Simulation summary

Compound  Symmetry  Case  Theory  Calculated E_gap [eV]
trigonal CsSbP2O8  P-3  -  HSE06 hybrid DFT  5.24
rhombohedral CeKSe2  R-3m  -  HSE06 hybrid DFT  2.94
orthorhombic Al3Co2Ir  Cmmm  -  DFT (PBEsol)  0.00
cubic NbScCa2O6  Fm-3m  -  DD-PBE0  4.62
rhombohedral GaLiNiCa  R3m  -  rSCAN  0.00
hexagonal TaHfCSb  P6_3mc  -  DFT-LDA  0.00
rhombohedral La4GeS3  R-3m  -  HSE06 hybrid DFT  0.00
hexagonal AlRuY  P-6m2  using the YRuGa cell parameters  r²SCAN+SOC  0.00
C32H30N10O4S2  P-1  -  HSE06 hybrid DFT  2.99
K4UNb3O12  Im-3m  -  HSE06 hybrid DFT  2.70
orthorhombic La2Li2Ge3  Cmcm  -  r2SCAN meta-GGA  0.00
monoclinic MnNi2S6  C2/m  -  r²SCAN+rVV10  0.06
LiSbO3  Pnna  -  HSE06 hybrid DFT  4.28
orthorhombic GaRh5Ti6  Immm  -  r2SCAN meta-GGA  0.00
orthorhombic Rb3EuB2O6  Pnnm  -  HSE06 hybrid DFT  2.55
Cs2(SeH)I  P21/m  -  HSE06 hybrid DFT  4.09